Pt7GaGe2 in #139 | r²SCAN | average volume of platinum atoms by Bader partitioning: 18.1 Å^3 | average volume of gallium atoms by Bader partitioning: 10.5 Å^3 | average volume of germanium atoms by Bader partitioning: 10.8 Å^3
double hexagonal close-packed Ce in #194 | r²SCAN | average volume of cerium atoms by Bader partitioning: 25.8 Å^3
Ca2Ni3PtSb4 in #115 | r²SCAN | average volume of calcium atoms by Bader partitioning: 14.3 Å^3 | average volume of nickel atoms by Bader partitioning: 16.2 Å^3 | average volume of platinum atoms by Bader partitioning: 24.6 Å^3 | average volume of antimony atoms by Bader partitioning: 25.5 Å^3
KCoF4 in #63 | r2SCAN+U | average volume of potassium atoms by Bader partitioning: 18.9 Å^3 | average volume of cobalt atoms by Bader partitioning: 7.2 Å^3 | average volume of fluorine atoms by Bader partitioning: 14.9 Å^3
Ba6Pt2HI3 in #12 | r2SCAN+rVV10 | average volume of barium atoms by Bader partitioning: 31.3 Å^3 | average volume of platinum atoms by Bader partitioning: 42.6 Å^3 | average volume of hydrogen atoms by Bader partitioning: 18.8 Å^3 | average volume of iodine atoms by Bader partitioning: 50.5 Å^3
Ba3Pd3Pt in #12 | r²SCAN | average volume of barium atoms by Bader partitioning: 28.4 Å^3 | average volume of palladium atoms by Bader partitioning: 28.1 Å^3 | average volume of platinum atoms by Bader partitioning: 28.4 Å^3
brannerite-type CuV2O6 in #12 | r²SCAN | average volume of copper atoms by Bader partitioning: 9.1 Å^3 | average volume of vanadium atoms by Bader partitioning: 6.8 Å^3 | average volume of oxygen atoms by Bader partitioning: 12.7 Å^3
K5Pb2F13 in C2/m | r²SCAN | average volume of potassium atoms by Bader partitioning: 19.2 Å^3 | average volume of lead atoms by Bader partitioning: 12.8 Å^3 | average volume of fluorine atoms by Bader partitioning: 16.2 Å^3
ScNbO4 in #12 | r²SCAN | average volume of scandium atoms by Bader partitioning: 8.6 Å^3 | average volume of niobium atoms by Bader partitioning: 9.5 Å^3 | average volume of oxygen atoms by Bader partitioning: 15.6 Å^3
Sc2Co2AgZn5 in #127 | r²SCAN | average volume of scandium atoms by Bader partitioning: 11.2 Å^3 | average volume of cobalt atoms by Bader partitioning: 15.3 Å^3 | average volume of silver atoms by Bader partitioning: 19.9 Å^3 | average volume of zinc atoms by Bader partitioning: 15.8 Å^3
Ce(AsO4)F in #62 | r²SCAN | average volume of cerium atoms by Bader partitioning: 15.1 Å^3 | average volume of arsenic atoms by Bader partitioning: 7.9 Å^3 | average volume of oxygen atoms by Bader partitioning: 16.0 Å^3 | average volume of fluorine atoms by Bader partitioning: 15.5 Å^3
Pb2PdCl6 in P21/c | r2SCAN+rVV10 | average volume of lead atoms by Bader partitioning: 22.8 Å^3 | average volume of palladium atoms by Bader partitioning: 16.7 Å^3 | average volume of chlorine atoms by Bader partitioning: 27.3 Å^3